crystal  method  result
AlAs with 40% GaAs, doped with 10^19 cm⁻³ Be, grown at 600 °C with anion share 0.5  VASP (PBEsol with hybrid band edges)  log10 of the hole concentration in cm⁻³ 18.31; log₁₀ solid solubility (cm⁻³) 18.56; supersaturation in energy terms 0.0678 eV
SnS:Na (N_Na = 10^19.6 cm⁻³, T_growth = 700 °C, anion share = 0.8)  Ours   (r²SCAN)  log10 of the hole concentration in cm⁻³ 20.34; acceptor depth 0.00141 eV; log₁₀ solid solubility (cm⁻³) 20.76; supersaturation in energy terms -0.390 eV
GaAs:Hg (N_Hg = 10^20.45 cm⁻³, T_growth = 1000 °C, anion share = 0)  VASP (PBEsol with hybrid band edges)  log10 of the hole concentration in cm⁻³ 19.69; acceptor depth 0.0394 eV; supersaturation in energy terms 1.03 eV
beryllium-doped GaP with a dopant concentration of 10^15.3 cm⁻³, annealed at 550 °C after growth at 600 °C, an anion share of 0.57 and a hydrogen partial pressure of 10^−1 bar  HSE (33% exact exchange) defect energies in mass action  log10 of the hole concentration in cm⁻³ 15.30
400 °C-annealed CdTe with a ZnTe content of 50% and phosphorus doping of 10^20 cm⁻³ (growth conditions: 650 °C, anion share 0, 10^−1 bar hydrogen)  VASP (PBEsol)  log10 of the hole concentration in cm⁻³ 20.00; acceptor depth 0.0472 eV; log10 of the compensating charge density in e/cm³ 16.62; supersaturation in energy terms 0.158 eV
GaAs, doped with 10^19.15 cm⁻³ Zn, grown at 950 °C with anion share 0.5  HSE (33% exact exchange) defect energies in mass action  log10 of the hole concentration in cm⁻³ 19.15; log10 of the compensating charge density in e/cm³ 14.5; log₁₀ solid solubility (cm⁻³) 20.17; supersaturation in energy terms -0.519 eV
WS2:Nb (N_Nb = 10^20.7 cm⁻³, T_growth = 900 °C, anion share = 0.75)  VASP (PBEsol with hybrid band edges)  log10 of the hole concentration in cm⁻³ 20.70; supersaturation in energy terms 0.264 eV
400 °C-annealed GaSb with an AlSb content of 14% and zinc doping of 10^19.3 cm⁻³ (growth conditions: 600 °C, anion share 0.9, 10^−1 bar hydrogen)  Ours   (r²SCAN)  log10 of the hole concentration in cm⁻³ 19.30; log₁₀ solid solubility (cm⁻³) 20.73; supersaturation in energy terms -0.746 eV
1000 °C-grown ZnTe + 11% ZnSe alloy (anion share 0.27, P dopant at 10^17.87 atoms/cm³)  HSE (33% exact exchange) defect energies with mass action  log10 of the hole concentration in cm⁻³ 17.57; log₁₀ solid solubility (cm⁻³) 19.47; supersaturation in energy terms -0.787 eV
GaSe:Mg (N_Mg = 10^19 cm⁻³, T_growth = 900 °C, anion share = 1)  VASP (PBEsol)  log10 of the hole concentration in cm⁻³ 18.78; acceptor depth 0.0670 eV; log10 of the compensating charge density in e/cm³ 18.06
InP:Mg (N_Mg = 10^19.1 cm⁻³, T_growth = 750 °C, anion share = 0.7)  VASP (PBEsol with hybrid band edges)  log10 of the hole concentration in cm⁻³ 17.55; acceptor depth 0.0331 eV; log10 of the compensating charge density in e/cm³ 18.73; supersaturation in energy terms 0.158 eV
GaAs:Be (N_Be = 10^18.5 cm⁻³, T_growth = 600 °C, anion share = 0.5)  HSE (33% exact exchange) defect energies with PBEsol corrections in mass action  log10 of the hole concentration in cm⁻³ 18.50